{"compound": "GeSbSe", "space_group": "Pnna", "method": "HSE06+D3", "total magnetic moment per formula unit [μB]": 0.00}
{"compound": "Magnéli phase tetratitanium heptaoxide", "method": "DFT-PBEsol", "total magnetic moment per formula unit [μB]": 0.70}
{"compound": "Y3CoB7", "space_group": "Cmcm, no. 63", "method": "DFT-PBE", "total magnetic moment per formula unit [μB]": 0.00}
{"compound": "LaRuGeH", "space_group": "P4/nmm, no. 129", "method": "DFT (r2SCAN)", "total magnetic moment per formula unit [μB]": 0.00}